Simulation summary

With r²SCAN, we obtain for Pt9VY2 (P4/mmm) a bulk modulus of 203 GPa. With r2SCAN with HSE06 band edges, we obtain for a U-on-Cd antisite (U_Cd) in U3CdNa4N8 (R-3m) (remark: Its formation energy is below zero at every Fermi level, so either the crystal takes up this defect in bulk, or a competing phase that would limit it isn't listed) an E(4+/3+) - E_VBM of 0.55 eV, an E_CBM - E(4+/3+) of 1.73 eV, an E(1+/0) - E_VBM of 1.13 eV and a donor ionization energy (1+/0) of 1.14 eV.